| crystal | symmetry | system | method | remark | density of states within about 0.2 eV of the Fermi level [states/eV per atom] |
|---|---|---|---|---|---|
| TaGe2 | P6222 | at 15 GPa | TM | - | 0.364 |
| AuIn2SnBi | P3m1, No. 156 | (11-20) facet, slab thickness = 9.0 Å | HSE06 hybrid DFT | doubtful | 0.327 |